DFT results

r²SCAN predicts that SnSrO3 (space group Cmcm) has a mean Bader effective charge QB of Sr of 1.60 e, a mean Bader effective charge QB of Sn of 2.50 e and a mean Bader effective charge QB of O of -1.37 e.
r2SCAN+rVV10 predicts that W2MoSe2S4 (space group P3m1) has a mean Bader effective charge QB of W of 1.47 e, a mean Bader effective charge QB of Mo of 1.02 e, a mean Bader effective charge QB of Se of -0.51 e and a mean Bader effective charge QB of S of -0.74 e.